Simulation summary

| crystal | space group | case | theory | remark | result |
|---|---|---|---|---|---|
| Ca2WO5 | No. 5 | holes | r²SCAN + spin-orbit coupling | - | Seebeck coefficient at 300 K (doping 1e+18 per cm³) 686 μV/K; Seebeck coefficient at 300 K (doping 1e+19 per cm³) 488 μV/K; Seebeck coefficient at 300 K (doping 1e+20 per cm³) 294 μV/K; Seebeck coefficient at 300 K (doping 1e+21 per cm³) 125 μV/K |
| CoSnS | Pmn21 | - | DFT (r2SCAN) | has imaginary modes | most imaginary phonon frequency -102 cm-1; highest phonon frequency 373 cm-1 |
| amorphous Al0.46Lu0.38Hf0.16O1.58 | - | - | r²SCAN+rVV10 | a learned potential made the glass | electronic dielectric constant 3.48; static dielectric constant 13.0 |
| MgUB2O7 | No. 57 | - | DFT (r2SCAN) | - | elastic constant (C44) 8.5 GPa; elastic constant (C55) 14.1 GPa; elastic constant (C66) 80.0 GPa |
| La4Ni3Ir | No. 25 | - | phonons alone in r²SCAN, at 300 K | - | mean free path of electrons at 300 K in r2SCAN 3.3 nm |
| BaPt2B | No. 46 | - | DFT (r2SCAN) | - | interband ε2 (3 eV) 9.0; interband ε2 (5 eV) 6.2 |
| ordered Ga1.5Al0.5O3 | No. 148 | - | DFT (r2SCAN) | - | volume 9.3 Å³/atom |
| RaSr3I8 | No. 166 | - | r²SCAN+rVV10 | - | energy above hull 52 meV/atom; cohesive energy 3.52 eV/atom; density 4.37 g/cm³; formation energy with spin-orbit coupling -1.905 eV/atom |
| LaMnCoC2 | No. 119 | - | DFT (r2SCAN) | - | log moment slope with log volume 2.53; hydrostatic bulk modulus 153 GPa |
| half-Heusler MgAuSn | - | - | DFT (r2SCAN) | - | density of states within about 0.2 eV of the Fermi level 0.336 states/eV per atom; mean Fermi velocity 10.36 10⁵ m/s; Drude plasma energy (mean over directions) 6.747 eV; resistivity times mean free path, ρλ (mean over directions) 12.12 10⁻¹⁶ Ω m² |
| C26H32N2O13 | No. 5 | - | r²SCAN+rVV10 | - | distance to the next valence band 0.02 eV |
| Nb4AuB2S | No. 187 | - | DFT (r2SCAN) | - | plasma frequency 3.85 eV; rms Fermi velocity 4.30 ×10⁵ m/s; resistivity times mean free path 15.9 ×10⁻¹⁶ Ω m²; lowest plasma frequency 3.40 eV; highest plasma frequency 4.06 eV; resistivity times mean free path along best axis 14.3 ×10⁻¹⁶ Ω m² |